DFT results

compound	space group	case	theory	result
AuAsTe4	C2/m, monoclinic	uniaxial strain ε = -1.5% along [100]	MACE-MPA-0 (machine-learned potential)	volume per atom 27 Å3/atom
MoWY2Ge2C	Cm, monoclinic	uniaxial strain ε = +1.5% along [001]	PET-OMAD-S (machine-learned potential)	elastic strain energy 1.145 meV/atom; uniaxial stress (tension positive) 1.302 GPa